Formula & Space group & Theory & Result \\
\hline
Si solute in (001)-oriented Ge (−1.5% strain) in contact with Sb at Δμ = −0.03 eV & - & VASP (PBE) & surface energy 0.236 J/m²; clearing potential -0.622 eV; mean surface stress 0.161 N/m; distance to a phase boundary 0.59 eV; segregation energy 0.0484 eV \\
Bi solute in (001)-oriented Si (+3% strain) in contact with Sb at Δμ = −0.2 eV & - & our DFT code (LDA) & surface energy 0.621 J/m²; clearing potential -0.957 eV; mean surface stress 0.354 N/m; distance to a phase boundary 0.72 eV; segregation energy -1.19 eV \\
Na₃TaTe₄ & P4̄3m & r2SCAN+rVV10, for its lowest face & surface energy 0.18 J/m²; surface ionisation energy of the face 3.93 eV \\